Computed values

PET-MAD-S 1.6 (machine-learned potential) predicts that Cu1 O4 Sr2 (I4/mmm) (at a pressure of 8 GPa) has a lowest zone-centre optic mode frequency (negative when imaginary) of 142.3 cm^-1.

WC gives La1 Mg2 Pd2 Si4 Y1 (C222) a DOS near E_F (about ±0.4 eV) of 0.256 states/eV per atom.

r2SCAN+rVV10 predicts that Cl6 Na1 Pb1 Tl1 (P-31c) has a principal EFG component V_zz at the Na site of 0.134 ×10²¹ V/m², an asymmetry parameter of the electric field gradient at Na of 0.00, an abs(C_Q) for Na of 0.336 MHz, a position of the highest-frequency peak in the sodium NQR spectrum of 0.168 MHz, a principal EFG component V_zz at the Tl site of 1.08 ×10²¹ V/m² and an asymmetry parameter of the electric field gradient at Tl of 0.00.

the study of adsorption in HSE06+D4 (starting from r2SCAN's structures) gives the B10 Ca5 Rh14(010) surface (Fmmm) an adsorption energy E_ads of CO calculated using HSE06 with the D4 dispersion correction of -3.01 eV.

r²SCAN predicts that CaLaPd5Sn2 (P4/mmm) has an imaginary part of the interband dielectric function at 3 eV of 8.5 and an imaginary part of the interband dielectric function at 5 eV of 6.2.

r2SCAN+rVV10 predicts that CsTl2ZrBr8 (P2/m) has a reflectivity at 450 nm of 16 %, a reflectivity at 550 nm of 12 %, a reflectivity at 633 nm of 10 % and a reflectivity at 650 nm of 10 %.

r²SCAN gives the Mo4 W3(110) surface (I4/mmm) a specific surface energy of 3.2 J/m2.

HLE17 gives ordered Cd0.2Zn0.8S0.6Te0.4 (Imm2) an electron effective mass m* of 0.19 m₀.